rhombohedral potassium gadolinium selenide (KGdSe$_2$) (space group R$\bar{3}$m) by TPSSh -> magnetization M 1.8 Bohr magnetons per atom
Na4Ag2FeCl8 (space group I4/mmm) by r²SCAN+rVV10 -> magnetization M 0.0 Bohr magnetons per atom
orthorhombic francium gold uranium selenide (FrAuUSe$_3$) (space group Cmcm) by r²SCAN+rVV10 -> magnetization M 0.3 Bohr magnetons per atom
monoclinic niobium vanadium sulfide (NbV$_2$S$_6$) (space group C2/m) by r²SCAN+rVV10 -> magnetization M 0.3 Bohr magnetons per atom
orthorhombic MgGa$_2$GeN$_4$ (space group Pmn2$_1$) by r2SCAN -> magnetization M 0.0 Bohr magnetons per atom
Ca4Al6O13 (space group I-43m) by HSE06 -> magnetization M 0.0 Bohr magnetons per atom
monoclinic CsRbSiTe$_3$ (space group P2/m) by r²SCAN+rVV10 -> magnetization M 0.0 Bohr magnetons per atom
rhombohedral NiGe(BO$_3$)$_2$ (space group R$\bar{3}$) by r²SCAN+U (remark: the magnetic order is undecided) -> magnetization M 0.2 Bohr magnetons per atom
tetragonal V-Ir-Al compound VIr$_3$Al$_2$ (space group P4/mmm) by r2SCAN -> magnetization M 0.0 Bohr magnetons per atom
cubic Ho$_4$AsS$_3$ (space group Pm$\bar{3}$m) by r2SCAN (remark: 4f moments left out) -> magnetization M 0.0 Bohr magnetons per atom
triclinic Ge$_2$Te$_3$ (space group P$\bar{1}$) by r²SCAN+rVV10 -> magnetization M 0.0 Bohr magnetons per atom
NiAu2 (space group I4/mmm) by r2SCAN -> magnetization M 0.0 Bohr magnetons per atom
Ni5Pt2 (space group C2/c) by r2SCAN -> magnetization M 0.7 Bohr magnetons per atom
trigonal copper telluride (CuTe$_2$) (space group P$\bar{3}$m1) by r²SCAN+rVV10 -> magnetization M 0.0 Bohr magnetons per atom
tetragonal protactinium phosphide (PaP$_2$) (space group P4/nmm) by r2SCAN -> magnetization M 0.0 Bohr magnetons per atom
orthorhombic palladium carbide (Pd$_2$C) (space group Amm2) by r2SCAN -> magnetization M 0.0 Bohr magnetons per atom
InFeNAs (space group R3m) by r2SCAN (remark: doubtful) -> magnetization M 0.4 Bohr magnetons per atom
monoclinic Ca$_5$(BO$_3$)$_3$F (space group Cm) by r²SCANh -> magnetization M 0.0 Bohr magnetons per atom
orthorhombic Cu$_2$GeSe$_2$S (space group Imm2) by HSE06 -> magnetization M 0.0 Bohr magnetons per atom
cubic Fe-Au compound FeAu$_7$ (space group Fm$\bar{3}$m) by r2SCAN (remark: not the ground state) -> magnetization M 0.4 Bohr magnetons per atom
MnTeO2 (space group R-3m) by r²SCAN+U -> magnetization M 0.0 Bohr magnetons per atom
trigonal MnN$_2$Se$_2$ (space group P$\bar{3}$m1), -3% isotropic strain within the (0001) plane by r²SCAN+rVV10 -> magnetization M 0.6 Bohr magnetons per atom
tetragonal Rh-Co compound RhCo$_2$ (101) surface (space group P4/nmm), 10.0 Å thick film by LDA -> magnetization M 1.2 Bohr magnetons per atom
rhombohedral barium palladium nitride (Ba$_9$Pd$_6$N$_2$) (space group R$\bar{3}$) by r2SCAN -> magnetization M 0.0 Bohr magnetons per atom
orthorhombic Cr-Al compound CrAl$_2$ (space group Pnma), ferromagnetic by PBEsol -> magnetization M 0.5 Bohr magnetons per atom
trigonal iron indium iridium oxide (FeInIrO$_6$) (space group P$\bar{3}$1c) by r²SCAN+U -> magnetization M 0.0 Bohr magnetons per atom
NaY(SeO3)2 (space group Pna21) by r2SCAN -> magnetization M 0.0 Bohr magnetons per atom
Ni4RhPt (space group P4/mmm) by r2SCAN -> magnetization M 0.7 Bohr magnetons per atom
orthorhombic Zr(BH$_4$)$_2$F$_2$ (space group Fmm2) by r²SCAN+rVV10 -> magnetization M 0.0 Bohr magnetons per atom
triclinic lithium titanium oxide (Li$_7$Ti$_5$O$_{12}$) (space group P1) by r²SCAN+U -> magnetization M 0.1 Bohr magnetons per atom
C14 HfFe2 (space group P63/mmc) by r2SCAN -> magnetization M 1.2 Bohr magnetons per atom; vs experiment: HfFe2 (MgCu2 type, Fd-3m): saturation moment per atom = 0.973 μB
Fr4O5At (space group I4) by r²SCAN+rVV10 -> magnetization M 0.0 Bohr magnetons per atom